* Br1 Cl1 I2 In4 (Cm, monoclinic): r2SCAN meta-GGA (remark: doubtful: it includes the strain energy of another functional's geometry) mixing energy relative to In2IBr and In2ICl in the P-1 structure -0.036 meV atom⁻¹